Calculated properties

Calculations on Sn4ZrSe10 (space group P-3m1) with optB88-vdW yield a unit cell volume (15 atoms) of 407.4 Å³.
With r2SCAN+rVV10, we obtain for CeGeI6 (space group C2/m) a cell volume V (Z = 2) of 651.5 Å³ and a volume per atom of 40.72 Å³.
With r²SCAN, we obtain for La4N3F (space group Cmmm) a volume of the unit cell (16 atoms) of 292.6 Å³.
Calculations on chalcopyrite zinc silicon nitride with LDA yield a volume of the unit cell (Z = 4) of 159.0 Å³ and a volume per atom of 9.940 Å³.